* CrPd<sub>4</sub>Ti [C2/m]: PBEsol (remark: not the ground state) mean bond length between the Cr site and its 12 nearest neighbours 2.720 Å